r2SCAN+rVV10 and r2SCAN run on ordered Cd0.8Zn0.2Te (No. 160) finished: maximum longitudinal piezoelectric stress coefficient = 0.07 C/m², max. longitudinal piezo coefficient d = 1.7 pC/N, maximum shear piezoelectric coefficient d = 3.0 pC/N, magnitude of dh = 0.2 pC/N, maximum longitudinal piezoelectric voltage coefficient g33* = 18.7 mV m/N, max. thickness-mode k² = 0.1 %
r2SCAN+rVV10 and r2SCAN run on CaGa2Te4 (I422) finished: maximum longitudinal piezoelectric stress coefficient = 0.00 C/m², max. longitudinal piezo coefficient d = 0.0 pC/N, maximum shear piezoelectric coefficient d = 1.4 pC/N, magnitude of dh = 0.0 pC/N, maximum longitudinal piezoelectric voltage coefficient g33* = 0.0 mV m/N, max. thickness-mode k² = 0.0 %
DFT-r2SCAN run on Bi3(TeO6)(BO3) (No. 173) finished: maximum longitudinal piezoelectric stress coefficient = 1.49 C/m², max. longitudinal piezo coefficient d = 13.2 pC/N, maximum shear piezoelectric coefficient d = 8.2 pC/N, magnitude of dh = 16.5 pC/N, maximum longitudinal piezoelectric voltage coefficient g33* = 31.9 mV m/N, max. thickness-mode k² = 5.4 %
DFT-r2SCAN run on ordered Ag2Se0.5S0.5 (No. 99) finished: maximum longitudinal piezoelectric stress coefficient = 0.08 C/m², magnitude of dh = 1.9 pC/N, max. thickness-mode k² = 0.1 %